Computed values

NaBi2FeO6 (space group R3) | r²SCAN+U+rVV10 | cell volume V (hexagonal axes): 399.6 Å³ | number of formula units Z: 3
MnPt2Au6 (space group C2/m) | DFT (r2SCAN) | cell volume V (Z = 2): 300.6 Å³ | volume per atom: 16.70 Å³
YThCoC2 (space group I4mm) | DFT (r2SCAN) | cell volume V (10 atoms): 168.3 Å³
Cd3Ga2O6 (space group R3m) | DFT-PBEsol | cell volume V (hexagonal axes): 436.6 Å³ | number of formula units Z: 3 | volume per atom: 13.23 Å³
Cs2Mg2Si2O7 (space group P-31m) | PET-OMAD-S (machine-learned potential) | cell volume V (Z = 1): 165.6 Å³
CsRbO2Cl (space group Cm) | MACE-MPA-0 (machine-learned potential) | cell volume V: 311.5 Å³ | number of formula units Z: 2
TiNbMoAl5 (space group P4/mmm) | DFT-PBE | cell volume V (Z = 1): 128.5 Å³
Cu2HfO3 (space group P2_1/c) | DFT (r2SCAN) | cell volume V (Z = 12): 941.0 Å³
AlIn3Si2S2 (space group C2) | DFT (LDA) | cell volume V: 395.3 Å³ | number of formula units Z: 2 | volume per atom: 24.71 Å³
Sr4Cu3Zn (space group P-6m2) | DFT (r2SCAN) | cell volume V: 255.9 Å³ | number of formula units Z: 1
Ba2SbAs2 (space group P4/mbm) | r²SCAN+rVV10 | cell volume V: 307.3 Å³ | number of atoms in the cell: 10
Al4PAs3 (space group P-4m2) | PBEsol+D3(BJ) | cell volume V: 174.0 Å³ | number of formula units Z: 1
Si2HI (space group P3m1) | r²SCAN+rVV10 | cell volume V: 93.20 Å³ | number of atoms in the cell: 4 | volume per atom: 23.30 Å³
lead zinc tungstate (space group R3) | hybrid DFT (HSE06) | cell volume V (hexagonal axes): 397.8 Å³ | number of formula units Z: 3
Ba3SnIr2O9 (space group P6_3/mmc) | DFT (r2SCAN) | cell volume V: 414.3 Å³ | number of atoms in the cell: 30
Ti8Co3Ni (space group C2/m) | DFT (r2SCAN) | cell volume V (Z = 2): 346.6 Å³